Calculated properties

At the r²SCAN+rVV10 level, RbNaAl₂Cl₈ (No. 148) shows an energy separation between the two highest valence bands of 0.00 eV. According to a fit to the RPA's screening (on r²SCAN's bands), chalcopyrite LiGaTe2 (I-42d) has a screening wavenumber of 1.11 Å⁻¹. According to DFT (PBEsol), Al₃Ga₅Si₄O₂₀ (No. 1) (remark: doubtful: the cell isn't fully relaxed) has a CBM effective mass of 0.39 m0. According to DFT (r2SCAN), NaSH (No. 11) has a convex hull distance ΔE_hull of 0.0 meV atom⁻¹, a cohesive energy of 2.93 eV/atom and a density of 1.83 g cm⁻³. Measurements on NaSH (R-3m) find a density of 1.79 g/cm³ (given as specific gravity). According to the study of adsorption in HSE06+D4 (starting from r²SCAN's structures), the (101̄4) face of La₂CSe (No. 166) (slab: large) (remark: at this coverage) has an adsorption energy ΔE_H calculated with HSE06+D4 of -1.18 eV. According to DFT (r2SCAN), Y₂Pt₄In₃Sn (No. 115) has an incompressibility of 119 GPa. At the r²SCAN+rVV10 level, CaSbTe₂F (No. 129) (remark: has imaginary modes; without LO-TO splitting) shows a highest phonon wavenumber at q = 0 (without LO–TO splitting) of 293 cm^-1. According to DFT (r2SCAN), Ca5LaIn6 (Cmmm) has an absorption cross section per particle volume (C_abs/V) for a small sphere immersed in water, 400 to 700 nm of 20 μm²/μm³ and an absorption cross section per particle volume (C_abs/V) for a small sphere immersed in water, 700 to 1350 nm of 6.2 μm²/μm³. According to DFT (r2SCAN), MoTe (No. 176) has a density of 6.37 g cm⁻³, a decomposition energy (negative if stable) of -12 meV atom⁻¹, a cohesive energy of 4.23 eV/atom and a total density of states (TDOS) at EF of 0.34 per eV per atom. At the DFT (r2SCAN) level, Y2Rh3Al5 (Cmc21) shows a g(EF) of 0.48 per eV per atom. At the DFT (r2SCAN) level, Ti₂PdCu₂ (No. 129) shows an unscreened plasma energy of the conduction electrons of 3.16 eV, a lowest principal unscreened plasma frequency of 1.17 eV, a lowest plasmon frequency of 13.11 eV, a percentage of solar radiation absorbed by an opaque slab of 46 %, a T_vis of a 10 nm film of 24 % and a width of the energy range where the principal components of Re ε differ in sign of 0.00 eV. At the DFT (r2SCAN) level, CeCoAl (C2/m) shows a spectral reflectance R(λ) at 450 nm of 46 %, a spectral reflectance R(λ) at 550 nm of 50 %, a spectral reflectance R(λ) at 633 nm of 50 % and a spectral reflectance R(λ) at 650 nm of 50 %. According to hybrid DFT (HSE06), K₄GeO₄ (No. 2) has a calculated minimum direct band gap of 4.60 eV and a calculated energy gap including spin-orbit interaction of 4.54 eV. At the r²SCAN+rVV10 level, F-43m GaSb(110) on P-4m2 AlInAs2(112) [zincblende (110)], fit 2 shows a work of separation per unit interface area of 1.47 J/m2, a closest atomic contact across the interface of 2.45 Å and an interface dipole Δ of -0.03 eV. According to r²SCAN+rVV10, AuS (C2/m) (no spin) has a density of 8.87 g cm⁻³ and a cohesive energy of 3.52 eV/atom. At the DFT (r2SCAN) level, Sr₂AlO₄ (No. 139) shows a dip position in the reflection spectrum of 600 nm and a R at the reflectance dip of 13 %.